Calculated properties

Calculations on ordered Ge0.25Si0.75 [Fmm2, no. 42] with GGA-PBEsol yield a cell volume of 351.2 Å³ and a number of atoms in the cell of 16. With MACE-MPA-0 (machine-learned potential), we obtain for Ge6Mo2NbSi2W [Imm2, no. 44] a cell volume (Z = 2) of 365.1 Å³. Calculations on Al3PAs2 [C2] with HSE yield a cell volume (24 atoms) of 530.2 Å³. Calculations on NaRhSe2 [R3m] with GGA-PBEsol yield a cell volume (hexagonal axes, Z = 3) of 264.9 Å³. Calculations on CuFeO2 [Pna21] with r²SCAN yield a cell volume of 184.8 Å³ and a number of atoms in the cell of 16. With GGA-PBE, we obtain for L12 Au3Cu a cell volume of 66.03 Å³, a number of formula units Z of 1 and a volume per atom of 16.51 Å³. With r2SCAN+rVV10, we obtain for AsBaPt [P63/mmc, no. 194] a cell volume (Z = 2) of 153.8 Å³ and a volume per atom of 25.63 Å³. Calculations on hcp nickel [P63/mmc, no. 194] with SevenNet-0 (machine-learned potential) yield a cell volume (2 atoms) of 21.59 Å³. With LDA, we obtain for L12 titanium trialuminide a cell volume of 59.90 Å³ and a number of atoms in the cell of 4. With r2SCAN+rVV10, we obtain for CaIn2Te4 [P4/nbm, no. 125] a cell volume (Z = 2) of 472.1 Å³ and a volume per atom of 33.72 Å³. Calculations on Al6CoCu3Ni2 [Pm, no. 6] with HSE yield a cell volume (12 atoms) of 149.3 Å³ and a volume per atom of 12.44 Å³. Calculations on Pd3Si [Pnma, no. 62] with r2SCAN+D4 yield a cell volume of 229.9 Å³, a number of formula units Z of 4 and a volume per atom of 14.37 Å³. Calculations on Bi4Br3Ca4IO8 [Cm, no. 8] with MACE-MPA-0+D3(BJ) (machine-learned potential) yield a cell volume of 815.7 Å³ and a number of atoms in the cell of 40. Calculations on La2Ni4P3Sb [P-4m2, no. 115] with r²SCAN yield a cell volume of 165.8 Å³ and a number of formula units Z of 1. With r²SCAN, we obtain for Ba2F2MgS2 [I-4m2, no. 119] a cell volume of 318.2 Å³ and a number of atoms in the cell of 14. Calculations on S6VW2 [Cm, no. 8] with r2SCAN+D3(BJ) yield a cell volume (Z = 2) of 315.2 Å³ and a volume per atom of 17.51 Å³.